Simulation summary

C30H34 (P-1) by r²SCAN+rVV10 => distance to the convex hull 104 meV/atom, cohesive energy 4.92 eV atom⁻¹, crystal density 1.21 g/cm³
Ca₄Sn₃GeN₈ (R3̄m) by r²SCAN => distance to the convex hull 102 meV/atom, cohesive energy 4.32 eV atom⁻¹, crystal density 5.76 g/cm³, DFT+SOC formation energy -0.549 eV atom⁻¹
KTlSr₂Cl₆ (R3) by r²SCAN+rVV10 => distance to the convex hull 63 meV/atom, cohesive energy 3.91 eV atom⁻¹, crystal density 3.21 g/cm³, DFT+SOC formation energy -2.389 eV atom⁻¹
Na6MnF8 (Fm-3m) by r²SCAN+U => distance to the convex hull 11 meV/atom, crystal density 2.91 g/cm³
sarcopside-type Co₃(PO₄)₂ (P2₁/c) by r²SCAN+U => distance to the convex hull 5 meV/atom, crystal density 4.18 g/cm³; vs measured: density 3.8 g/cm³ (monoclinic)
Ca4BiAsI2 (P2/m) by r²SCAN+rVV10 => distance to the convex hull 32 meV/atom, cohesive energy 3.66 eV atom⁻¹, crystal density 4.42 g/cm³, DFT+SOC formation energy -1.477 eV atom⁻¹
18H-SiC by r²SCAN => distance to the convex hull 0.0 meV/atom, cohesive energy 6.44 eV atom⁻¹, crystal density 3.22 g/cm³; vs measured: SiC (phase not stated): density 3160 kg/m³ (293 K, high purity); SiC (β (cubic), F-43m): cohesive energy 6.34 eV per atom
La3NSe3 (Pnma) by r²SCAN+rVV10 => distance to the convex hull 0.0 meV/atom, cohesive energy 5.90 eV atom⁻¹, crystal density 6.02 g/cm³